Crystal & Symmetry & System & Theory & Remark & Total (electronic + ionic) dielectric constant \\
\hline
KHgTlTe & F4̄3m, cubic & - & GGA-PBEsol & doubtful & 22.6 \\
ZnGa₂Se₃S & P1, triclinic & - & r²SCAN & - & 9.5 \\
Rb₃SbS₃ & P2₁3, cubic & - & r²SCAN and r²SCAN+rVV10 & - & 7.5 \\
Ag2HgGeS4 & I-42m & - & r²SCAN & - & 14.1 \\
Ca₂PtO₄ & Cmmm, orthorhombic & - & r²SCAN & - & 9.5 \\
Na₈SnSi₆O₁₈ & R3̄m, rhombohedral & - & r²SCAN & - & 9.0 \\
Y₃AlO₆ & R3̄, rhombohedral & - & r²SCAN & - & 12.1 \\
LuCoH₆ & R3̄m, rhombohedral & (0001) in-plane biaxial strain of +0.75% & GGA-PBEsol & - & 50.2 \\